| formula | space group | system | functional | remark | result |
|---|---|---|---|---|---|
| Ho4RhIn | F-43m, #216 | - | r²SCAN | - | states at the Fermi level per eV per atom of its element (Ho 5d) 0.51; states at the Fermi level per eV per atom of its element (Rh 4d) 0.13; states at the Fermi level per eV per atom of its element (In 5s) 0.008; states at the Fermi level per eV per atom of its element (In 5p) 0.24 |
| Sr(0001) on a Ba3As2O8(0001) substrate | - | - | r2SCAN+rVV10 | this method failed a lab check: work of separation | work of separation 0.40 J/m² |
| RuPd4Zn5 | Pmmm, #47 | - | r²SCAN | - | net magnetic moment 0.0 μB/atom |
| NiInPuO6 | P-31c | - | r2SCAN+U | - | formation energy -2.0 eV/atom |
| BeGeAsP | I212121 | - | r²SCAN | - | strongest Raman line 244 cm-1; strongest Raman line percent of area 23; strongest Raman line efficiency 4100 ×10⁻⁹ per cm per sr; total Raman efficiency 18000 ×10⁻⁹ per cm per sr; mean electronic permittivity 10.34 |
| GeS2 | I-42d | Ge vacancy | r2SCAN with HSE06 band edges | further charges may be stable | zero phonon line (hole capture at charge -2) 2.23 eV; relaxation energy (hole capture at charge -2) 0.52 eV; mean phonon energy (hole capture at charge -2) 23 meV; lower bound on the Huang Rhys factor (hole capture at charge -2) 22.6; classical barrier to nonradiative capture (hole capture at charge -2) 1.43 eV; emission peak if radiative (hole capture at charge -2) 1.72 eV |
| CsAg | Fm-3m, #225 | - | r2SCAN+rVV10 | - | volume 52 Å³/atom |
| MnPtNiIn | F-43m, #216 | pressure: 4 GPa | r²SCAN | - | net magnetic moment 1.1 μB/atom |